Calculations on nitrogen incorporated on the oxygen sublattice in LiGaW2O8 in #13 (site 4g at 0.39 0.12 0.91) with r²SCAN with HSE06 band edges (remark: further charges may be stable) yield a transition level above valence band (+3/+2) of 1.26 eV, a transition level below conduction band (+3/+2) of 3.43 eV, a transition level above valence band (+2/0) of 1.67 eV, a transition level below conduction band (+2/0) of 3.01 eV, a transition level above valence band (0/-1) of 2.01 eV and a transition level below conduction band (0/-1) of 2.67 eV.
With SevenNet-l3i5 (machine-learned potential), we obtain for ThOsH6 in R-3m a formation energy of -0.35 eV/atom.
Calculations on MgZn3S2Te2 in R3m with PET-MAD-S 1.6 (machine-learned potential) yield a formation energy of -0.82 eV/atom.
With DFT (r2SCAN), we obtain for SrScRuO6 in P312 a vibrational free energy (50 K) of 62 meV/atom, a vibrational free energy (100 K) of 59 meV/atom, a vibrational free energy (200 K) of 48 meV/atom, a vibrational free energy (298 K) of 29 meV/atom, a vibrational free energy (600 K) of -66 meV/atom and a vibrational free energy (1000 K) of -248 meV/atom.
Calculations on Sr4Cr3O10 in #139 with r²SCAN+U yield a largest spin moment within a sphere of 1.65 μB.
Calculations on NbGeP in P4/nmm with DFT (r2SCAN) yield a lowest optical phonon at the zone centre (negative if imaginary) of 106.1 cm⁻¹.
With DFT (r2SCAN), we obtain for Ba2TbNbO6 in #87 (at 300 K) a frequency below which heat is carried in 100 nm grains (50%) of 127 cm-1 and a frequency below which heat is carried in 100 nm grains (90%) of 351 cm-1.
Calculations on CuAsSe in #11 with DFT (PBEsol) yield a formation energy of 0.00 eV/atom.
With DFT (r2SCAN), we obtain for a complex of a tungsten-site vacancy and chlorine incorporated on the selenium sublattice in 2H-tungsten diselenide (remark: Cl_Se–v_W(-3) may not be converged; at or just beyond a band edge in HSE06) a transition level above valence band (-2/-3) of 1.24 eV.
Calculations on a LaxBi1−xInO3 (x = 0.5)/BaxPb1−xZrO3 (x = 0.5) heterostructure, pseudomorphic on Ba0.5Pb0.5ZrO3(001) with a dielectric-dependent hybrid + spin-orbit coupling yield a hole barrier from the first layer into the second of 0.202 eV, a calculated first layer's gap of 3.952 eV and a calculated second layer's gap of 4.388 eV.
Calculations on NiIr2Cu3 in #47 with hybrid DFT (HSE06) yield a bulk modulus of 206 GPa.
Calculations on a-Si:H (18 at.% H, 2.341 g/cm3) with r²SCAN+rVV10 (remark: a learned potential made the glass; this method failed its lab check; its conductivities tend to be low) yield a Allen-Feldman thermal conductivity (100 K) of 0.396 W/(m K), a Allen-Feldman thermal conductivity (150 K) of 0.510 W/(m K), a Allen-Feldman thermal conductivity (200 K) of 0.578 W/(m K), a Allen-Feldman thermal conductivity (250 K) of 0.620 W/(m K), a Allen-Feldman thermal conductivity (400 K) of 0.678 W/(m K) and a Allen-Feldman thermal conductivity (500 K) of 0.693 W/(m K).
Calculations on tellurium incorporated on the antimony sublattice in RbSb2 in #12 (site 4i at 0.43 0 0.18) with hybrid DFT (HSE06) yield a transition level above valence band (+1/0) of 0.41 eV, a transition level below conduction band (+1/0) of 0.47 eV, a transition level above valence band (0/-1) of 0.50 eV and a transition level below conduction band (0/-1) of 0.38 eV.
With DFT (r2SCAN), we obtain for SnGe2Si2C in P1 a formation energy of 0.23 eV/atom.
With PET-MAD-S 1.6 (machine-learned potential), we obtain for AgPd5Al9 in #146 a bulk modulus of 122 GPa.
With DFT (r2SCAN), we obtain for Eu2ZnGe3 in #194 (remark: the magnetic order is undecided) a net magnetic moment of 0.00 μB/atom.